BeTe2Zn (space group Pmn2_1), temp. 600 K; r2SCAN+rVV10; κph 7.5 W/m-K; lattice thermal conductivity κ_pure of isotopically pure material 7.7 W/m-K; phonon thermal conductivity κph in grains of size 100 nm 4.1 W/m-K; thermal diffusivity of the lattice 4.7 mm²/s; ρc_v 1.60 MJ/(m³ K); anharmonic phonon linewidth as a percentage of phonon frequency (weighted by heat capacity) 1.8
PbFeP2O7 (space group P21/c), at 600 K; r2SCAN+U; lattice contribution to the thermal conductivity parallel to a 0.81 W/m-K; κ_lat (b axis) 1.1 W/m-K; lattice thermal conductivity κl in the c direction 0.77 W/m-K
BaLa2O5Zn (space group I4/mcm), temp. 300 K; DFT (r2SCAN); κph 2.5 W/m-K; lattice thermal conductivity κ_pure of isotopically pure material 2.5 W/m-K; phonon thermal conductivity κph in grains of size 100 nm 2.1 W/m-K; thermal diffusivity of the lattice 1.1 mm²/s; ρc_v 2.35 MJ/(m³ K); anharmonic phonon linewidth as a percentage of phonon frequency (weighted by heat capacity) 3.6
GeHfO5Sr (space group C2/c), temp. 300 K; DFT (r2SCAN); lattice contribution to the thermal conductivity parallel to a 2.6 W/m-K; κ_lat (b axis) 2.1 W/m-K; lattice thermal conductivity κl in the c direction 2.3 W/m-K